DFT results

monoclinic C4H14CdCl2N2O5S (P21, No. 4) was studied in r2SCAN+rVV10, where its formation energy equals -0.70 eV atom⁻¹. Within r²SCAN, tetragonal Ga3AgPd4Ba2 (P-4m2, No. 115) is found to have a formation energy of -0.62 eV atom⁻¹. Cr3B2 (P4/mbm) was studied in r²SCAN, where its formation energy equals -0.31 eV atom⁻¹. hexagonal Co3GeSi2 (P6/mmm, No. 191) was studied in r²SCAN, where its formation energy equals -0.25 eV atom⁻¹. Within MS-B86bl, cubic SnInSb (F-43m, No. 216) is found to have a formation energy of 0.13 eV atom⁻¹. cubic Al5LiS8 (F-43m, No. 216) was studied in r²SCAN, where its formation energy equals -1.30 eV atom⁻¹. Within r2SCAN+rVV10, tetragonal CuCs5PoO2 (P4/mmm, No. 123) is found to have a formation energy of -1.19 eV atom⁻¹. Within r²SCAN, Zr4NbTe4 (I4/m) is found to have a formation energy of -0.93 eV atom⁻¹.